NiMn₃O₈ (space group R3̄m, #166) by r²SCAN+U => total magnetic moment 0.00 μB per formula unit
Ti₂CoVSi₂ (space group R3m, #160) by MN15-L (remark: another spin order may be lower) => magnetic moment 1.77 μB per formula unit
Fe3S8 (space group R-3) by DFT (r2SCAN) => magnetic moment 2.00 μB per formula unit
Ti₂FeNi (space group P4/mmm, #123) by DFT (r2SCAN) => magnetic moment 0.45 μB per formula unit
HfSnSe3 (space group Pnma) by r²SCAN+rVV10 => total spin moment per formula unit 0.00 μB
Ac₂AgIn (space group Fm3̄m, #225) by DFT (r2SCAN) => total spin moment 0.00 μB per formula unit
In₄SnSe₈ (space group R3m, #160) by r²SCANh => total magnetic moment 0.00 μB/formula unit
Sc₆B₈NF (space group P3m1, #156) by DFT-PBEsol => magnetic moment 0.00 μB per formula unit
Li₄F₃ (space group P4/nmm, #129) by DFT (r2SCAN) => magnetic moment 0.00 μB per formula unit
V₂Sb₃O₈ (space group C2/c, #15) by DFT (r2SCAN) (remark: another spin order may be lower) => total magnetic moment 3.00 μB/formula unit
KCu₂Au₃ (space group P6/mmm, #191) by r²SCAN+rVV10 => magnetic moment 0.00 μB/formula unit
CePd₂In (space group P6₃/mmc, #194) by DFT (r2SCAN) => net moment per formula unit 0.91 μB
Ti₃Rh₃Sb₂As (space group Imm2, #44) by DFT (r2SCAN) => net magnetic moment 0.00 μB/formula unit
Ti₂Cu₃ (space group P4/nmm, #129) by DFT-PBEsol => net magnetic moment 0.31 μB per formula unit
Ga5AlAs6 (space group P63cm) by DFT (r2SCAN) => total magnetic moment 0.00 μB per formula unit
V₄Co₃Pd₃ (space group Pm, #6) by DFT-PBEsol (remark: another spin order may be lower) => total magnetic moment per formula unit 1.12 μB
NdOBr (space group P4/nmm, #129) by LDA (VWN) (remark: other calculations of this phase find no net moment) => net moment per formula unit 3.0 μB
LaBiO₂S (space group Cmcm, #63) by hybrid DFT (HSE06) => net moment per formula unit 0.00 μB
CuNi₂O₄ (space group Fd3̄m, #227) by DFT (r2SCAN) => total spin moment 1.00 μB per formula unit
YFeOs (space group Cmcm, #63) by DFT (r2SCAN) => total magnetic moment per formula unit 2.51 μB
Au₄Sn (space group R3̄m, #166) by vdW-DF-cx => net moment per formula unit 0.00 μB
WReP (space group Pnma, #62) by DFT (r2SCAN) => total magnetic moment per formula unit 0.00 μB
Li₅CuN₂ (space group P6/mmm, #191) by DFT-PBE => magnetic moment per formula unit 0.00 μB
CaFe₄Sb₁₂ skutterudite by vdW-DF-cx => magnetic moment per formula unit 1.94 μB